Calculated properties

ThTi₂N₄ [#4] was studied in DFT (r2SCAN), where its total spin moment equals 0.00 μB per formula unit.